Formula & Symmetry & Functional & ε(0) \\
\hline
Cu2ZnTiTe4 & Pmn21 & r²SCAN & 15.9 \\